r²SCAN run on La3Pd4Sn7 (C2/m) finished: La 5d PDOS at E_F (states/eV/La atom) = 0.65, La 4f PDOS at E_F (states/eV/La atom) = 0.11, Pd 4d PDOS at E_F (states/eV/Pd atom) = 0.23, Sn 5s PDOS at E_F (states/eV/Sn atom) = 0.069, Sn 5p PDOS at E_F (states/eV/Sn atom) = 0.38
r²SCAN run on Ge₂NiZr₂ (C2/m) finished: rms electron velocity at the Fermi level = 2.65 10⁵ m/s, unscreened plasma frequency along a = 2.76 eV, plasma frequency for light polarized along b = 2.50 eV, ω_p (E ∥ c) = 2.70 eV
r2SCAN with HSE06 band edges run on In₂O₉Sc₄ (P-3c1), interstitial O (Oᵢ), Δμ at the growth limit of lowest defect ΔH_f finished: formation energy ΔE_f with the Fermi level at the center of the bandgap = 2.40 eV
r²SCAN run on Pd8Al2Ge (C2/m) finished: elastic stiffness constant C11 = 134 GPa, elastic stiffness constant C12 = 139 GPa, elastic stiffness constant C13 = 146 GPa, elastic stiffness constant C22 = 223 GPa, elastic stiffness constant C23 = 164 GPa, elastic stiffness constant C33 = 199 GPa
r2SCAN with HSE06 band edges run on HfGe2 on 3C-SiC(001) (remark: this method failed its lab check) finished: electron injection barrier = 0.44 eV, hole injection barrier = 1.78 eV
r²SCAN run on CsNa2BO3 (Pmmn) finished: elastic stiffness constant C44 = 25.3 GPa, elastic stiffness constant C55 = 20.1 GPa, elastic stiffness constant C66 = 10.8 GPa
r²SCAN run on Cs₂Nb₃O₁₂U (R-3m) finished: average volume per atom = 16.9 Å³/atom
r2SCAN+rVV10 run on Ti₁₈Hf₁₂.₃Zr₃O₆₆.₇ glass (remark: a learned potential made the glass) finished: gravimetric density = 6.283 g/cm3, E = 137.633 GPa, cation coordination number (mean) = 6.100, bond length (mean) = 2.032 angstrom, formation energy per atom = -3.489 eV atom⁻¹
HSE run on Cd₂S₃Zn (P6₃mc) finished: computed bandgap = 2.35 eV
r²SCAN run on Ca₂In₂LaMg₂ (R-3m) finished: σ_abs/V for a small spherical nanoparticle in water at λ = 400–700 nm = 20 μm²/μm³, σ_abs/V for a small spherical nanoparticle in water at λ = 700–1350 nm = 6.0 μm²/μm³
r²SCAN run on AsBiHfZr (P-3m1) finished: Hf 5d PDOS at E_F (states/eV/Hf atom) = 0.49, Zr 4d PDOS at E_F (states/eV/Zr atom) = 0.43, Bi 6s PDOS at E_F (states/eV/Bi atom) = 0.005, Bi 6p PDOS at E_F (states/eV/Bi atom) = 0.038, As 4s PDOS at E_F (states/eV/As atom) = 0.001, As 4p PDOS at E_F (states/eV/As atom) = 0.020
r²SCAN run on defect stannite zinc indium selenide finished: lowest zone-center optical phonon frequency (negative if imaginary) = 65.34 cm^-1, lattice thermal conductivity (κ_xx + κ_yy + κ_zz)/3 at 300 K = 5.578 W/m·K, lattice thermal conductivity perpendicular to the c axis at 300 K = 5.546 W/m·K, lattice contribution to the c-axis thermal conductivity at 300 K = 5.640 W/m·K, lattice thermal conductivity (κ_xx + κ_yy + κ_zz)/3 at 300 K with one isotope per element = 5.677 W/m·K